DFT results

We ran r2SCAN on Tb2ZnTl3 (P3m1, No. 156) and found that its cell volume V is 150.4 Å³ and its number of formula units Z is 1.

We ran r2SCAN on ZrTiV2Si4 (Pmm2, No. 25) and found that its cell volume V is 119.7 Å³ and its number of atoms in the cell is 8.

We ran PBEsol on TaNb2W5 (Cmcm, No. 63) and found that its volume of the unit cell (Z = 4) is 520.6 Å³.

We ran HSE06 on InGaAl4SbAs5 (Cm) and found that its unit cell volume is 594.3 Å³ and its number of formula units Z is 2.

We ran r²SCAN+SOC on Ta3PtN (Pmmm, No. 47) and found that its unit-cell volume is 73.74 Å³ and its number of formula units Z is 1.

We ran r2SCAN on NdMgSn (Pnma) and found that its unit cell volume is 324.2 Å³, its number of atoms in the cell is 12 and its volume per atom is 27.02 Å³.

When WIr2 (Cmcm, No. 63) is calculated with r2SCAN, the unit cell volume (Z = 4) is 175.4 Å³.

We ran RPBE on anatase TiO2 and found that its cell volume V is 143.1 Å³ and its number of formula units Z is 4.